Calculated properties

HfSe0.741S1.259 in #164, randomly substituted solid solution by HSE06 => E_c(M) − E_VBM 1.71 eV, separation between the VBM and the conduction-band edge close to wave vector (0, 0.29, 0.26) 1.93 eV
In0.244Al0.756Sb in F-43m, random alloy by HSE06 => separation between the VBM and the conduction-band edge close to wave vector (0.89, 0, 0) 1.72 eV, separation between the VBM and the conduction-band edge close to wave vector (0.39, 0.39, 0.39) 1.74 eV
MgMo0.25W0.75O4 in #13, randomly substituted solid solution by HSE06 => separation between the VBM and the conduction-band edge close to wave vector (0, 0.34, 0) 4.49 eV, band gap to the lowest conduction state at the zone centre (Γ) 4.61 eV, separation between the VBM and the conduction-band edge close to wave vector (0.26, 0.36, −0.25) 4.64 eV, separation between the VBM and the conduction-band edge close to wave vector (0.4, 0.29, 0.11) 4.66 eV, separation between the VBM and the conduction-band edge close to wave vector (0.5, 0.44, 0) 4.67 eV
ZnSnP1.25Sb0.75 in #122, randomly substituted solid solution by HSE06 => E_g to the CB edge at the BZ-boundary k-point (0.5, 0.5, 0) 1.20 eV, separation between the VBM and the conduction-band edge close to wave vector (0, 0, 0.69) 1.43 eV, E_g to the CB edge at the BZ-boundary k-point (0, 0, 1) 1.46 eV
In0.5Sc0.5NbO4 in #13, randomly substituted solid solution by HSE06 => separation between the VBM and the conduction-band edge close to wave vector (0.04, 0.5, −0.13) 5.05 eV, separation between the VBM and the conduction-band edge close to wave vector (0.16, 0, 0.49) 5.09 eV, separation between the VBM and the conduction-band edge close to wave vector (0.07, 0, −0.35) 5.11 eV, separation between the VBM and the conduction-band edge close to wave vector (0.23, 0, −0.4) 5.17 eV, band gap to the lowest conduction state at the zone centre (Γ) 5.22 eV, separation between the VBM and the conduction-band edge close to wave vector (0, 0.5, 0.33) 5.22 eV
ZrS2.25Te0.75 in #11, randomly substituted solid solution by HSE06 => separation between the VBM and the conduction-band edge close to wave vector (0.11, 0, −0.3) 1.26 eV, E_g to the CB edge at the BZ-boundary k-point (0.5, 0, 0) 1.35 eV, separation between the VBM and the conduction-band edge close to wave vector (0.22, 0, −0.02) 1.48 eV
Ga0.067B0.933P in #186, randomly substituted solid solution by HSE06 => E_c(M) − E_VBM 1.85 eV
Zn0.125Mg0.875GeAs2 in I-42d, random alloy by HSE06 => E_g to the CB edge at the BZ-boundary k-point (0.5, 0.5, 0) 1.74 eV
Al0.25Sc3.75C3 in #220, randomly substituted solid solution by HSE06 => separation between the VBM and the conduction-band edge close to wave vector (0.92, 0.08, 0.08) 1.24 eV, separation between the VBM and the conduction-band edge close to wave vector (0.66, 0.32, 0.32) 1.55 eV
Y0.625La0.375VO4 in #141, randomly substituted solid solution by HSE06 => separation between the VBM and the conduction-band edge close to wave vector (0, 0, 0.19) 4.65 eV